Calculated properties

At the r2SCAN meta-GGA level, tetragonal magnesium germanium arsenide (MgGeAs2) (space group I-42d, tetragonal) shows an average volume per atom of 24.7 Å³/atom.
According to r2SCAN meta-GGA, the Zr_Ta defect (site 2 of 3) in rhombohedral TiTa5C3 (space group R3, rhombohedral) (1/20 substitution) has a N(E) within ~0.4 eV of E_F of 0.489 states/eV per atom.